Computed values

| Formula | Space group | System | Functional | Result | expt. |
|---|---|---|---|---|---|
| chalcopyrite CdSiAs2 | I-42d | - | HSE06 | calculated E_g (direct) 1.44 eV | band gap = 1.52 eV (chalcopyrite, 300 K, direct, undoped) |
| monoclinic ZnMn2P2O8 | No. 15 | - | r2SCAN+U | electron band mass 0.48 mₑ | - |
| orthorhombic Sn4CuNi4Ti3Sc2Sb | No. 44 | temperature: 300 | r2SCAN | c-axis lattice thermal conductivity at 300 K from the Boltzmann transport equation with r2SCAN 9.48 W m⁻¹ K⁻¹; r2SCAN isotope effect P = (κ_pure − κ_nat)/κ_nat on the lattice thermal conductivity at 300 K 2.6 % | - |
| tetragonal Zn3Ni | No. 139 | - | WC | electronic DOS in a window of about ±0.2 eV centered on the Fermi energy 0.283 states/eV per atom; average Fermi velocity 8.015 10⁵ m/s | - |
| tetragonal Ga2IrRhCa | No. 119 | - | r2SCAN | cell volume per atom 18 Å³ per atom | - |
| orthorhombic ZrSc2N | No. 71 | (001) slab, terminated by Sc over ZrN | r2SCAN | γ_surf 1.4 J/m2 | - |
| cubic Cu7LaO12 | No. 204 | - | r2SCAN | frequency-pressure slope of the highest phonon mode 4.4 cm-1/GPa; Grüneisen parameter of the highest-frequency mode 1.47; lowest mode gamma of vibrations at 50 cm-1 or higher 0.56; B 202 GPa | - |
| trigonal Zn4GeTe5 | No. 156 | hydrogen at an interstitial site | the study of a defect (r2SCAN+rVV10, against HSE06's band edges) | defect formation energy E_f (E_F at midgap, most favorable chemical potentials) 1.59 eV | - |
| Li2LaCeO2Se2 | P4mm | - | r2SCAN | average Bader volume per Li atom 3.6 Å^3; average Bader volume per La atom 20.0 Å^3; average Bader volume per Ce atom 19.4 Å^3; average Bader volume per O atom 13.2 Å^3; average Bader volume per Se atom 38.6 Å^3 | - |
| monoclinic Nb4Gd3O3 | No. 12 | - | r2SCAN | cell volume per atom 17 Å³ per atom | - |
| Nb6FePt | Pm-3 | - | r2SCAN | incompressibility 196 GPa | - |
| orthorhombic Cu2BS3 | No. 36 | - | r2SCAN | unscreened Drude plasma frequency ħω_p 2.57 eV; smallest eigenvalue of the unscreened plasma frequency tensor 2.20 eV; solar absorptance α_s (opaque) 67 %; VLT (10 nm film) 86 %; width of the hyperbolic region 0.00 eV; avg. Im ε_inter for λ from 800 to 2500 nm 10 | - |